Q: What does DFT-PBEsol give for YAgCuSn [F-43m] (remark: doubtful)?
A: The mean Fermi speed is 8.427 10⁵ m/s.